DFT results

Task: estimate the DFT (PBEsol) result for In3AlSbP3 (space group Pmm2, no. 25).
Answer: volume per atom 26.1 Å³ per atom

Task: estimate the r2SCAN meta-GGA result for Sc4Rh2PtAu (space group R-3m).
Answer: wavelength of the dip in R(λ) 480 nm and dip reflectivity R_dip 25 %

Q: What does PBEsol+D3(BJ) give for SrCa4O5 (space group C2/m)?
A: The hole effective mass (harmonic mean over directions) is 0.820 m_0.

Q: What does r2SCAN+U give for TiSnNbO6 (space group P-31c, no. 163)?
A: The rms atomic displacement of titanium per Cartesian direction at 0 K is 0.040 Å, the rms atomic displacement of tin per Cartesian direction at 0 K is 0.032 Å, the rms atomic displacement of niobium per Cartesian direction at 0 K is 0.033 Å and the rms atomic displacement of oxygen per Cartesian direction at 0 K is 0.054 Å.

Q: What does DFT (PBEsol) give for MgGa2SiN4 (space group I-42m, no. 121) (under an applied pressure of 9 GPa) (remark: without LO-TO splitting)?
A: The top zone-centre optical mode is 837 cm^-1.

Task: estimate the r2SCAN meta-GGA result for KCo5Se8 (space group C2/m, no. 12).
Answer: volume per atom 18.8 Å³ per atom

Task: estimate the r2SCAN meta-GGA result for YNiPdSi2 (space group I-4m2).
Answer: electron occupation of the 4d subshell per yttrium atom 2.2, yttrium 4d band centre (filled states only, Fermi level at zero) -2.74 eV, electron occupation of the 3d subshell per nickel atom 8.9, nickel 3d band centre (filled states only, Fermi level at zero) -2.03 eV, electron occupation of the 4d subshell per palladium atom 9.2 and palladium 4d band centre (filled states only, Fermi level at zero) -4.32 eV

Q: What does r2SCAN meta-GGA give for SrYAu2Ga2 (space group P-3m1)?
A: The mean Bader charge on strontium atoms is 1.44 e, the mean Bader charge on yttrium atoms is 1.74 e, the mean Bader charge on gold atoms is -1.46 e and the mean Bader charge on gallium atoms is -0.14 e.

Task: estimate the r2SCAN meta-GGA result for SrNb2V2O11 (space group Cm, no. 8) (remark: signs depend on the cell's orientation).
Answer: second harmonic generation (SHG) coefficient d11 3.62 pm/V, second harmonic generation (SHG) coefficient d13 -1.57 pm/V, second harmonic generation (SHG) coefficient d12 1.08 pm/V, second harmonic generation (SHG) coefficient d32 -0.97 pm/V, second harmonic generation (SHG) coefficient d31 0.75 pm/V and second harmonic generation (SHG) coefficient d33 -0.22 pm/V

Q: What does r2SCAN+rVV10 with HSE06 band edges give for SnO2(101) [P4_2/mnm] covered by Sr3As4(010) [Fdd2]?
A: The valence-band offset (Sr3As4 minus SnO2) is 3.11 eV and the conduction-band offset (Sr3As4 minus SnO2) is 1.38 eV.

Q: What does r2SCAN meta-GGA give for LaBiCu2O2Se2 (space group P4mm, no. 99)?
A: The electronic contribution to the dielectric constant is 10.3, the ionic dielectric constant is 40.2, the index of refraction (n) is 3.21, the birefringence δ is 0.342, the below-gap reflectance is 0.276 and the electronic polarisability is 25.6 Å³ per formula unit.

Q: What does r2SCAN meta-GGA give for Sc3Zr (space group P6_3/mmc, no. 194)?
A: The magnetic moment on the scandium atom is 0.20 μ_B and the magnetic moment on the zirconium atom is 0.49 μ_B.

Q: What does r2SCAN meta-GGA give for Mg2WMoO6 (space group P1, no. 1)?
A: The Néel temperature T_N is 206 K, the molecular-field ordering temperature is 323 K, the θ_CW is -86 K, the energy span of the magnon dispersion is 193 meV, the maximum magnon velocity v_max is 28 km s⁻¹ and the spin-wave velocity along the slowest direction is 13 km s⁻¹.

Task: estimate the r2SCAN meta-GGA result for benjaminite Ag3Bi7S12.
Answer: second-order elastic constant C46 0.5 GPa

Task: estimate the r2SCAN meta-GGA result for Rb2(H3PO4)(SeO4) (space group Pc, no. 7).
Answer: principal EFG component V_zz at the P site -4.62 ×10²¹ V/m², phosphorus electric field gradient (EFG) asymmetry parameter 0.23, principal EFG component V_zz at the Se site -2.85 ×10²¹ V/m² and selenium electric field gradient (EFG) asymmetry parameter 0.43

Q: What does r2SCAN+rVV10 give for Ba2ZrTe2S2 (space group I4/mmm, no. 139)?
A: The DOS at E_F with SOC is 0.008 per eV per atom.

Q: What does r2SCAN shifted to the HSE06 gap give for MgNb2O6 (space group P4_2/mnm, no. 136)?
A: The direct absorption edge (α = 1 μm⁻¹) is 4.15 eV, the calculated offset of the absorption onset above the band gap is 0.57 eV, the direct absorption edge (α = 10 μm⁻¹) is 4.20 eV, the direct optical absorption coefficient α at λ = 589 nm is 0.00 per μm and the ideal solar cell efficiency for a 0.5 μm thick absorber with direct absorption only is 0.0 %.

Q: What does r2SCAN+U give for In3CrF6 (space group R-3, no. 148)?
A: The first-neighbor distance r(Cr–F) is 1.92 Å and the first-neighbor distance r(In–F) is 2.30 Å.

Q: What does HSE06 hybrid DFT give for LaDyTi2O5S2 (space group I4mm, no. 107) (remark: 4f levels left out)?
A: The calculated smallest direct band-gap energy E_g,dir is 1.87 eV and the bandgap calculated with spin–orbit coupling (SOC) is 1.80 eV.

Task: estimate the r2SCAN meta-GGA result for BaSrAuGe3 (space group Fmmm, no. 69).
Answer: DOS at E_F with SOC 0.15 per eV per atom

Q: What does r2SCAN+rVV10 with HSE06 band edges give for a Tl(10-10) [P6_3/mmc] contact on AlP(110) [F-43m] (remark: this method failed a lab check: a barrier's change between two metals on one substrate)?
A: The n-SBH is 0.78 eV and the p-SBH is 1.49 eV.

Task: estimate the r2SCAN+U result for K2Fe(PO4)2 (space group P-3, no. 147).
Answer: spacing between the uppermost valence band and the next one of like spin 0.06 eV

Q: What does r2SCAN meta-GGA give for Ca2Au3Sn (space group Fmmm, no. 69)?
A: The unscreened plasma frequency is 4.56 eV, the rms electron group velocity at E_F is 8.33 ×10⁵ m/s, the λ × ρ_0 is 21.1 ×10⁻¹⁶ Ω m², the minimum unscreened plasma frequency is 3.82 eV, the maximum plasma frequency is 5.46 eV and the resistivity–mean free path product along the best axis is 14.1 ×10⁻¹⁶ Ω m².

Q: What does r2SCAN meta-GGA give for Sr2Au9Zn3 (space group C222, no. 21)?
A: The volume per atom is 19.4 Å³ per atom.